When Pb₃Pu₅ (I4/mcm, No. 140) is calculated with r2SCAN meta-GGA, the E_hull is 25 meV per atom, the energy of cohesion is 3.53 eV atom⁻¹, the DOS at the Fermi level is 1.11 per eV per atom, the unrenormalized Sommerfeld coefficient γ0 is 20.96 mJ/(mol K²), the density is 12.99 g/cc and the formation energy with SOC is -0.426 eV atom⁻¹. We ran r2SCAN meta-GGA on La₃Si₄ (Cmcm, No. 63) and found that its E_hull is 99 meV per atom, its energy of cohesion is 5.04 eV atom⁻¹, its DOS at the Fermi level is 0.43 per eV per atom, its unrenormalized Sommerfeld coefficient γ0 is 7.07 mJ/(mol K²) and its density is 5.19 g/cc. When Zn₁₆AgHf₂ (R3m, No. 160) is calculated with r2SCAN meta-GGA, the E_hull is 20 meV per atom, the energy of cohesion is 2.19 eV atom⁻¹, the DOS at the Fermi level is 0.21 per eV per atom, the unrenormalized Sommerfeld coefficient γ0 is 9.3 mJ/(mol K²), the density is 8.97 g/cc and the formation energy with SOC is -0.125 eV atom⁻¹. As measured, AlCu (η, C2/m) has a density of 5.31 g/cm³. When AlCu (P2₁3, No. 198) is calculated with r2SCAN meta-GGA, the E_hull is 72 meV per atom, the energy of cohesion is 3.91 eV atom⁻¹, the DOS at the Fermi level is 0.24 per eV per atom, the unrenormalized Sommerfeld coefficient γ0 is 1.14 mJ/(mol K²) and the density is 5.64 g/cc. When GaZn₂PdBa (P4/mmm, No. 123) is calculated with r2SCAN meta-GGA, the E_hull is 121 meV per atom, the energy of cohesion is 2.77 eV atom⁻¹, the DOS at the Fermi level is 0.60 per eV per atom, the unrenormalized Sommerfeld coefficient γ0 is 7.05 mJ/(mol K²) and the density is 6.33 g/cc. We ran r2SCAN meta-GGA on Ga₂Sr₅Ge (I4/mcm, No. 140) and found that its E_hull is 39 meV per atom, its energy of cohesion is 2.78 eV atom⁻¹, its DOS at the Fermi level is 0.48 per eV per atom, its unrenormalized Sommerfeld coefficient γ0 is 9.04 mJ/(mol K²) and its density is 3.96 g/cc. When Sr3Fe2GeO9 (P-3m1) is calculated with r2SCAN+U, the E_hull is 34 meV per atom, the DOS at the Fermi level is 0.18 per eV per atom, the unrenormalized Sommerfeld coefficient γ0 is 6.5 mJ/(mol K²) and the density is 5.77 g/cc. We ran r2SCAN meta-GGA on Pt₃Sm₂Ge₅ (Ibam, No. 72) (remark: 4f levels left out) and found that its E_hull is 20 meV per atom, its DOS at the Fermi level is 0.25 per eV per atom, its unrenormalized Sommerfeld coefficient γ0 is 5.9 mJ/(mol K²), its density is 10.98 g/cc and its formation energy with SOC is -0.848 eV atom⁻¹. We ran r2SCAN meta-GGA on AgNiTiS3 (P21/m) and found that its E_hull is 84 meV per atom, its energy of cohesion is 4.34 eV atom⁻¹, its DOS at the Fermi level is 0.45 per eV per atom, its unrenormalized Sommerfeld coefficient γ0 is 6.30 mJ/(mol K²) and its density is 4.79 g/cc. We ran r2SCAN meta-GGA on RuMnTa₂ (P4/mmm, No. 123) and found that its E_hull is 24 meV per atom, its energy of cohesion is 6.62 eV atom⁻¹, its DOS at the Fermi level is 0.46 per eV per atom, its unrenormalized Sommerfeld coefficient γ0 is 4.40 mJ/(mol K²), its density is 14.45 g/cc and its formation energy with SOC is -0.276 eV atom⁻¹. When Er2Co2Al (Immm) is calculated with r2SCAN meta-GGA, the E_hull is 5 meV per atom, the DOS at the Fermi level is 0.72 per eV per atom, the unrenormalized Sommerfeld coefficient γ0 is 8.45 mJ/(mol K²), the density is 8.83 g/cc and the net moment of the non-4f electrons is 0.00 μB per formula unit. When CuRh₂Cr (P4/mmm, No. 123) is calculated with r2SCAN meta-GGA, the E_hull is 56 meV per atom, the energy of cohesion is 4.62 eV atom⁻¹, the DOS at the Fermi level is 0.81 per eV per atom, the unrenormalized Sommerfeld coefficient γ0 is 7.60 mJ/(mol K²) and the density is 10.19 g/cc. When SnGaCo (I4/mmm, No. 139) is calculated with r2SCAN meta-GGA, the E_hull is 165 meV per atom, the energy of cohesion is 3.57 eV atom⁻¹, the DOS at the Fermi level is 0.34 per eV per atom, the unrenormalized Sommerfeld coefficient γ0 is 2.40 mJ/(mol K²), the density is 8.54 g/cc and the formation energy with SOC is 0.041 eV atom⁻¹. When V₁₀Ge₆C (P3̄1m, No. 162) is calculated with r2SCAN meta-GGA, the E_hull is 0.0 meV per atom, the energy of cohesion is 5.05 eV atom⁻¹, the DOS at the Fermi level is 0.69 per eV per atom, the unrenormalized Sommerfeld coefficient γ0 is 27.7 mJ/(mol K²) and the density is 7.15 g/cc. When PtRh5Te12 (C2/m) is calculated with r2SCAN+rVV10, the E_hull is 57 meV per atom, the energy of cohesion is 4.04 eV atom⁻¹, the DOS at the Fermi level is 0.45 per eV per atom, the unrenormalized Sommerfeld coefficient γ0 is 19.1 mJ/(mol K²), the density is 8.22 g/cc and the formation energy with SOC is -0.416 eV atom⁻¹. Measurements on SnSr3O (Pm-3m) find a density of 4.78 g/cm³ (perovskite type). We ran r2SCAN+rVV10 on antiperovskite SnSr₃O and found that its E_hull is 0.0 meV per atom, its energy of cohesion is 4.17 eV atom⁻¹, its DOS at the Fermi level is 0.003 per eV per atom, its unrenormalized Sommerfeld coefficient γ0 is 0.040 mJ/(mol K²), its density is 4.91 g/cc and its formation energy with SOC is -1.745 eV atom⁻¹. We ran r2SCAN meta-GGA on Rh₂Y₂Si₃ (Cmcm, No. 63) and found that its E_hull is 96 meV per atom, its energy of cohesion is 5.75 eV atom⁻¹, its DOS at the Fermi level is 0.49 per eV per atom, its unrenormalized Sommerfeld coefficient γ0 is 8.12 mJ/(mol K²) and its density is 6.33 g/cc. We ran r2SCAN meta-GGA on AuNiFe₂ (P4mm, No. 99) and found that its E_hull is 77 meV per atom, its energy of cohesion is 4.33 eV atom⁻¹, its DOS at the Fermi level is 0.62 per eV per atom, its unrenormalized Sommerfeld coefficient γ0 is 5.88 mJ/(mol K²), its density is 11.66 g/cc and its formation energy with SOC is 0.007 eV atom⁻¹. We ran r2SCAN meta-GGA on AuTaHf₂ (P4/mmm, No. 123) and found that its E_hull is 95 meV per atom, its energy of cohesion is 6.28 eV atom⁻¹, its DOS at the Fermi level is 0.81 per eV per atom, its unrenormalized Sommerfeld coefficient γ0 is 7.64 mJ/(mol K²), its density is 15.53 g/cc and its formation energy with SOC is -0.269 eV atom⁻¹. We ran r2SCAN meta-GGA on In₄Ni₂LaCa (Amm2, No. 38) and found that its E_hull is 19 meV per atom, its energy of cohesion is 3.60 eV atom⁻¹, its DOS at the Fermi level is 0.52 per eV per atom, its unrenormalized Sommerfeld coefficient γ0 is 9.84 mJ/(mol K²) and its density is 7.14 g/cc. We ran r2SCAN meta-GGA on SrCu6Sb4 (P-6) and found that its E_hull is 126 meV per atom, its energy of cohesion is 3.32 eV atom⁻¹, its DOS at the Fermi level is 0.38 per eV per atom, its unrenormalized Sommerfeld coefficient γ0 is 9.9 mJ/(mol K²), its density is 7.65 g/cc and its formation energy with SOC is -0.101 eV atom⁻¹. When ordered Mg₀.₂₅Zn₀.₇₅ (P6₃/mmc, No. 194) is calculated with r2SCAN meta-GGA, the E_hull is 69 meV per atom, the energy of cohesion is 1.59 eV atom⁻¹, the DOS at the Fermi level is 0.23 per eV per atom, the unrenormalized Sommerfeld coefficient γ0 is 0.55 mJ/(mol K²) and the density is 5.87 g/cc. We ran r2SCAN meta-GGA on AgFeLa₂N (P4/mmm, No. 123) and found that its E_hull is 71 meV per atom, its energy of cohesion is 4.69 eV atom⁻¹, its DOS at the Fermi level is 0.67 per eV per atom, its unrenormalized Sommerfeld coefficient γ0 is 7.95 mJ/(mol K²) and its density is 7.18 g/cc. We ran r2SCAN meta-GGA on Al₂Pd₈Ta (C2/m, No. 12) and found that its E_hull is 57 meV per atom, its energy of cohesion is 4.96 eV atom⁻¹, its DOS at the Fermi level is 0.46 per eV per atom, its unrenormalized Sommerfeld coefficient γ0 is 12.1 mJ/(mol K²), its density is 11.06 g/cc and its formation energy with SOC is -0.596 eV atom⁻¹. When GaPt₆Pd₂ (P4₂/mnm, No. 136) is calculated with r2SCAN meta-GGA, the E_hull is 1 meV per atom, the energy of cohesion is 5.25 eV atom⁻¹, the DOS at the Fermi level is 0.98 per eV per atom, the unrenormalized Sommerfeld coefficient γ0 is 20.70 mJ/(mol K²), the density is 17.88 g/cc and the formation energy with SOC is -0.221 eV atom⁻¹. We ran r2SCAN meta-GGA on Al₅MnZr (P4/mmm, No. 123) and found that its E_hull is 66 meV per atom, its energy of cohesion is 4.19 eV atom⁻¹, its DOS at the Fermi level is 0.29 per eV per atom, its unrenormalized Sommerfeld coefficient γ0 is 4.76 mJ/(mol K²) and its density is 3.98 g/cc. We ran r2SCAN meta-GGA on PtRuNbTa (Pmmm, No. 47) and found that its E_hull is 80 meV per atom, its energy of cohesion is 7.08 eV atom⁻¹, its DOS at the Fermi level is 0.76 per eV per atom, its unrenormalized Sommerfeld coefficient γ0 is 7.20 mJ/(mol K²), its density is 14.87 g/cc and its formation energy with SOC is -0.492 eV atom⁻¹. We ran r2SCAN meta-GGA on PtSc₂B₆ (Pbam, No. 55) and found that its E_hull is 14 meV per atom, its energy of cohesion is 6.32 eV atom⁻¹, its DOS at the Fermi level is 0.26 per eV per atom, its unrenormalized Sommerfeld coefficient γ0 is 5.58 mJ/(mol K²), its density is 6.61 g/cc and its formation energy with SOC is -0.670 eV atom⁻¹. When CrNiRh2 (I4/mmm) is calculated with r2SCAN meta-GGA, the E_hull is 59 meV per atom, the energy of cohesion is 4.81 eV atom⁻¹, the DOS at the Fermi level is 1.06 per eV per atom, the unrenormalized Sommerfeld coefficient γ0 is 10.04 mJ/(mol K²) and the density is 10.24 g/cc. When FeIr2 (Cmcm) is calculated with r2SCAN meta-GGA, the E_hull is 96 meV per atom, the energy of cohesion is 6.35 eV atom⁻¹, the DOS at the Fermi level is 0.86 per eV per atom, the unrenormalized Sommerfeld coefficient γ0 is 6.06 mJ/(mol K²), the density is 17.95 g/cc and the formation energy with SOC is -0.055 eV atom⁻¹. We ran r2SCAN meta-GGA on Nb₁₄TaHf (Cmmm, No. 65) and found that its E_hull is 19 meV per atom, its energy of cohesion is 6.51 eV atom⁻¹, its DOS at the Fermi level is 1.40 per eV per atom, its unrenormalized Sommerfeld coefficient γ0 is 52.6 mJ/(mol K²), its density is 9.44 g/cc and its formation energy with SOC is 0.017 eV atom⁻¹. We ran r2SCAN meta-GGA on Rh3CuB2 (Ibam) and found that its E_hull is 31 meV per atom, its energy of cohesion is 5.72 eV atom⁻¹, its DOS at the Fermi level is 0.44 per eV per atom, its unrenormalized Sommerfeld coefficient γ0 is 6.30 mJ/(mol K²) and its density is 9.51 g/cc.